DFT results

* Sn2SSe3 [P3m1]: rev-vdW-DF2 volume of the unit cell 155.8 Å³, number of atoms in the cell 6
* Sc2Cl2I3Br [P1]: r2SCAN+D3(BJ) volume of the unit cell 274.6 Å³, number of formula units Z 1